Calculated properties

yttrium selenide fluoride (YSeF) in P21/m, monoclinic, (1 0 -1) surface, outermost layer Se, subsurface Y (out of YSe) and Se, from the bulk band edges by r²SCAN -> surface EA 3.66 eV
Pt3Se4Te2 in Cm, monoclinic, atomically thin sheet, thickness 1 layer by rVV10 (remark: doubtful) -> surface EA 4.18 eV
CsNiCl3 in P63/mmc, (21-30) surface, ending in Cl over Cl, Cs and Cl, from the bulk band edges by HSE06 -> surface EA 3.06 eV
MgVO2 in R-3m, rhombohedral, (10-14) surface, outermost layer MgVO2, subsurface MgVO2, from the bulk band edges by r2SCAN+U -> surface EA -0.20 eV
Cs2KInCl6 in Fm-3m, (110) surface, 15.4 Å film by mTASK -> surface EA 1.54 eV
Ba4MgSi2N6 in Fddd, orthorhombic, (0 1 1) surface, outermost layer Ba, subsurface Ba and N, from the bulk band edges by HSE06 -> surface EA -0.35 eV
Ag2Al2Te3Se in C2, monoclinic, (1 1 0) surface, outermost layer Ag, subsurface Te, from the bulk band edges by HSE06 -> surface EA 3.59 eV
Rb2SiAs2 in Ibam, orthorhombic, (0 1 0) surface, outermost layer Rb, subsurface As, from the bulk band edges by r2SCAN+rVV10 -> surface EA 1.05 eV